HfTi₃Zr₄N₂ (Fmmm) by rev-vdW-DF2 => mean density of states in a window of roughly ±0.2 eV centred on E_F 0.964 states/eV per atom
PdGeSe₄ (P2/m), +2% (100) biaxial strain by r2SCAN+D3(BJ) => mean density of states in a window of roughly ±0.2 eV centred on E_F 0.173 states/eV per atom, energy difference ΔE with respect to the unstrained lattice 8.246 meV/atom, average of the two in-plane principal stresses (tension taken as positive) 2.868 GPa
TaTi₂Se₆ (C2/m), -3.6% (001) biaxial strain by r2SCAN+SOC => mean density of states in a window of roughly ±0.2 eV centred on E_F 0.407 states/eV per atom
Pd₂Au₂Al (I4/mmm) by AM05 => mean density of states in a window of roughly ±0.2 eV centred on E_F 0.296 states/eV per atom
HfRuRhGa (F4̄3m) by r2SCAN => mean density of states in a window of roughly ±0.2 eV centred on E_F 0.089 states/eV per atom
SnZrSe₂Te₂ (Cm) by HSE06+D3(BJ) => mean density of states in a window of roughly ±0.2 eV centred on E_F 0.160 states/eV per atom
BaIr2Si2 (I4/mmm), on the lattice of BaCo2Si2 by PBEsol => mean density of states in a window of roughly ±0.2 eV centred on E_F 0.330 states/eV per atom, direction-averaged Drude plasma frequency 3.767 eV, in-plane Drude plasma frequency 3.376 eV, Drude plasma frequency for light polarized along c 4.448 eV, direction-averaged ρλ 20.91 10⁻¹⁶ Ω m², ρλ figure of merit for basal-plane transport 24.39 10⁻¹⁶ Ω m²
Sc2BiSe (R-3m) by rev-vdW-DF2 => mean density of states in a window of roughly ±0.2 eV centred on E_F 0.553 states/eV per atom, ⟨v_F⟩ 4.164 10⁵ m/s, Hill-averaged shear modulus G_H 40.38 GPa, E_Hill 101.7 GPa, C11 117.1 GPa, C12 36.65 GPa
Ta₂PtPd (Cmmm) by LDA => mean density of states in a window of roughly ±0.2 eV centred on E_F 0.630 states/eV per atom, ⟨v_F⟩ 5.594 10⁵ m/s
IrNi3 (C2/m) by r2SCAN => mean density of states in a window of roughly ±0.2 eV centred on E_F 1.079 states/eV per atom, ⟨v_F⟩ 2.877 10⁵ m/s, spin polarization P close to the Fermi level -46.28 %, maximum local spin moment 0.811 μ_B
NbMoB₂ (Amm2), lattice parameters set to CrMoB₂ values by r2SCAN+SOC => mean density of states in a window of roughly ±0.2 eV centred on E_F 0.319 states/eV per atom
Pd₂Zn₃ (P3̄m1), +1% (0001) biaxial strain by TM => mean density of states in a window of roughly ±0.2 eV centred on E_F 0.372 states/eV per atom, energy difference ΔE with respect to the unstrained lattice 0.957 meV/atom, average of the two in-plane principal stresses (tension taken as positive) 1.891 GPa
Hf₃Zn₂In (P4/mmm), uniaxially strained by +0.5% along [001] by optB88-vdW => mean density of states in a window of roughly ±0.2 eV centred on E_F 0.771 states/eV per atom
SnSTe (P6₃mc), uniaxially strained by +2% along [11̄00] by LDA => mean density of states in a window of roughly ±0.2 eV centred on E_F 0.308 states/eV per atom
CaScCu₂Pb₂ (P3̄m1) by HSE06 => mean density of states in a window of roughly ±0.2 eV centred on E_F 0.353 states/eV per atom, Hill-averaged shear modulus G_H 32.86 GPa, E_Hill 82.41 GPa, C11 133.4 GPa, C12 38.85 GPa, C13 31.31 GPa
CrPd₂PtNi₄ (P4/mmm) by r2SCAN (remark: not the ground state) => mean density of states in a window of roughly ±0.2 eV centred on E_F 1.431 states/eV per atom, spin polarization P close to the Fermi level -14.22 %, maximum local spin moment 3.100 μ_B
Zr4AgGa (I422), -2.4% uniaxial strain along [100] by PBEsol => mean density of states in a window of roughly ±0.2 eV centred on E_F 1.126 states/eV per atom, energy difference ΔE with respect to the unstrained lattice 3.489 meV/atom, uniaxial stress σ (positive in tension) -2.012 GPa
ScInBiO₂ (I4mm), +2.4% (001) biaxial strain by revTPSS => mean density of states in a window of roughly ±0.2 eV centred on E_F 0.223 states/eV per atom
YVN2 (R-3m) by r2SCAN => mean density of states in a window of roughly ±0.2 eV centred on E_F 0.506 states/eV per atom, ⟨v_F⟩ 2.828 10⁵ m/s, direction-averaged Drude plasma frequency 3.348 eV, in-plane Drude plasma frequency 3.560 eV, Drude plasma frequency for light polarized along c 2.877 eV, direction-averaged ρλ 14.13 10⁻¹⁶ Ω m²
Sr₂Cu₃O₅ (Cmmm) by BEEF-vdW => mean density of states in a window of roughly ±0.2 eV centred on E_F 0.321 states/eV per atom
Sc₃PdGa₂ (P4/mmm) by PBEsol => mean density of states in a window of roughly ±0.2 eV centred on E_F 0.457 states/eV per atom, Hill-averaged shear modulus G_H 39.34 GPa, E_Hill 103.9 GPa, C11 123.2 GPa, C12 87.49 GPa, C13 82.31 GPa
Cs₂NbI₆ (Fm3̄m), +1.2% (110) biaxial strain by LDA (remark: doubtful: a missing or small moment may come from starting with too little spin, or none) => mean density of states in a window of roughly ±0.2 eV centred on E_F 1.109 states/eV per atom
ZnMoO₃ (R3c) by PBEsol => mean density of states in a window of roughly ±0.2 eV centred on E_F 0.537 states/eV per atom
TaMoRuCo4Rh (Amm2) by PBEsol => mean density of states in a window of roughly ±0.2 eV centred on E_F 0.804 states/eV per atom